We ran r2SCAN meta-GGA on a (10-1)-oriented surface of monoclinic bismuth tantalum oxide (BiTa3O9) (space group P2_1/m) (terminated by Bi over 2 O) and found that its specific surface energy is 0.82 J m-2.

We ran r2SCAN+rVV10 on triclinic Br4 Li1 Se1 (space group P-1) and found that its enthalpy of formation is -0.63 eV/atom.